## MgZnGa₂Al₂Te₂Se₆ (#3)
r2SCAN+rVV10 results
total magnetic moment: 0.00 μB/formula unit

## TaFeIrAl (#216)
HSE results
remark: other calculations of this phase find no net moment
total magnetic moment: 1.00 μB/formula unit

## KSmGeSe₄ (#4)
GGA-PBE results
remark: 4f moments left out
total magnetic moment: 0.00 μB/formula unit

## CrTa2CN2 (I4/mmm)
HSE results
remark: another spin order may be lower
total magnetic moment: 2.94 μB/formula unit